First-principles data

crystal & symmetry & functional & remark & result \\
\hline
K$_{5}$CuSb$_{2}$ (potassium copper antimonide) & R$\bar{3}$m & HSE06+SOC & - & undoped conductivity over relaxation time (a, 900 K) 0.0015 ×10¹⁸ per Ω m s; undoped conductivity over relaxation time (c, 900 K) 0.0015 ×10¹⁸ per Ω m s \\
RbAg$_{3}$S$_{2}$ (rubidium silver sulfide) & C2/m & r2SCAN+SOC & The undoped crystal's own electrons and holes change the coefficient by 10 μV/K or more up to 10¹⁸ per cm³ at 600 K and up to 10¹⁹ at 900 K, and the second set's often at heavier doping and lower temperature too. Those values, of which some even have their sign reversed, hang on the gap, and on giving electrons and holes the same relaxation time. r2SCAN usually makes a gap too narrow. HSE06 gives these bands a gap of 1.15 eV & undoped conductivity over relaxation time (third, 300 K) 2e-05 ×10¹⁸ per Ω m s; undoped conductivity over relaxation time (third, 600 K) 0.015 ×10¹⁸ per Ω m s; undoped conductivity over relaxation time (third, 900 K) 0.17 ×10¹⁸ per Ω m s \\
B20 PtGa & - & r2SCAN+SOC & The undoped crystal's own electrons and holes change the coefficient by 10 μV/K or more up to 10²¹ per cm³ at 300 K, up to 10²¹ at 600 K and up to 10²¹ at 900 K, and the second set's often at heavier doping and lower temperature too. Those values hang on the overlap, and on giving electrons and holes the same relaxation time. HSE06 gives these bands no gap & undoped conductivity over relaxation time (300 K) 180 ×10¹⁸ per Ω m s; undoped conductivity over relaxation time (600 K) 180 ×10¹⁸ per Ω m s; undoped conductivity over relaxation time (900 K) 180 ×10¹⁸ per Ω m s \\
Rb$_{2}$Sn$_{2}$O$_{3}$ (rubidium tin oxide) & R$\bar{3}$m & HSE06+SOC & - & undoped conductivity over relaxation time (a, 900 K) 0.00011 ×10¹⁸ per Ω m s; undoped conductivity over relaxation time (c, 900 K) 8.3e-05 ×10¹⁸ per Ω m s \\
SrCa$_{2}$As$_{2}$ (strontium calcium arsenide) & P$\bar{3}$m1 & r2SCAN+SOC & - & undoped conductivity over relaxation time (900 K) 9.2e-05 ×10¹⁸ per Ω m s \\
As2 O1 Sr4 & I4/mmm & r2SCAN+SOC & - & undoped conductivity over relaxation time (a, 900 K) 0.00093 ×10¹⁸ per Ω m s; undoped conductivity over relaxation time (c, 900 K) 0.00028 ×10¹⁸ per Ω m s \\
InGaTe$_{3}$ (indium gallium telluride) & Cc & r2SCAN+SOC & The undoped crystal's own electrons and holes change the coefficient by 10 μV/K or more up to 10¹⁸ per cm³ at 900 K, and the second set's often at heavier doping and lower temperature too. Those values hang on the gap, and on giving electrons and holes the same relaxation time. r2SCAN usually makes a gap too narrow. HSE06 gives these bands a gap of 1.18 eV & undoped conductivity over relaxation time (600 K) 0.0017 ×10¹⁸ per Ω m s; undoped conductivity over relaxation time (900 K) 0.048 ×10¹⁸ per Ω m s \\
SrP (strontium phosphide) & P$\bar{6}$2m & r2SCAN+SOC & The undoped crystal's own electrons and holes change the coefficient by 10 μV/K or more up to 10¹⁹ per cm³ at 900 K, and the second set's often at heavier doping and lower temperature too. Those values hang on the gap, and on giving electrons and holes the same relaxation time. r2SCAN usually makes a gap too narrow. HSE06 gives these bands a gap of 1.12 eV & undoped conductivity over relaxation time (600 K) 0.0040 ×10¹⁸ per Ω m s; undoped conductivity over relaxation time (900 K) 0.084 ×10¹⁸ per Ω m s \\